Q: What does r2SCAN meta-GGA give for ZrCrCuS4 [P2]?
A: The electron density of states mass is 1.6 m_e, the effective density of conduction states at 300 K is 4.9e+19 per cm³, the distance to the next conduction band of its spin is 0.06 eV, the hole mass is 1.2 m_e, the hole density of states mass is 2.0 m_e and the effective density of valence states at 300 K is 7.4e+19 per cm³.

Q: What does HSE06 hybrid DFT give for C11b AlCr2 [I4/mmm] (remark: without LO-TO splitting)?
A: The highest zone-center phonon is 439 cm-1.

Task: estimate the r2SCAN meta-GGA result for IrIn3 [Pnma].
Answer: bulk modulus 107 GPa

Task: estimate the r2SCAN meta-GGA result for Mo6Fe3RhN2 [P21].
Answer: states at the Fermi level per eV per atom of its element (Mo 4d) 0.70, states at the Fermi level per eV per atom of its element (Fe 3d) 0.78, states at the Fermi level per eV per atom of its element (Rh 4d) 0.54 and states at the Fermi level per eV per atom of its element (N 2p) 0.10

Q: What does r²SCAN+rVV10 give for the (101) surface of Ba2MnS3 [Pnma] (ending in Ba over 2 S and BaS)?
A: The surface energy is 0.70 J/m2.

Task: estimate the HSE06 hybrid DFT result for In_{Ca} in Al2Ca2O5 [Ima2] (1-in-8 replacement).
Answer: lattice constant a 14.29 Å, lattice constant b 5.429 Å, lattice constant c 5.268 Å, mean distance from the doped site to its 7 nearest neighbours 2.464 Å and change in volume per atom 0.634 %

Task: estimate the r2SCAN meta-GGA result for V3TaC2As2 [P3m1].
Answer: absorption of a small sphere in water (400 to 700 nm) 14 μm²/μm³ and absorption of a small sphere in water (700 to 1350 nm) 4.6 μm²/μm³

Task: estimate the r2SCAN meta-GGA result for LiAc(SO4)2 [P-3m1].
Answer: field gradient Vzz (Li) 0.064 ×10²¹ V/m², field gradient's asymmetry (Li) 0.00, quadrupole coupling size (Li) 0.061 MHz, highest NQR line (Li) 0.031 MHz, field gradient Vzz (Ac) -46.5 ×10²¹ V/m² and field gradient's asymmetry (Ac) 0.00